HSE06 run on SiSn [I213], (001) surface, 7.1 Å film, hydrogen-capped (remark: doubtful: it includes the strain energy of another functional's geometry) finished: surface energy referenced to the bulk and molecular H2 = -0.054 J/m²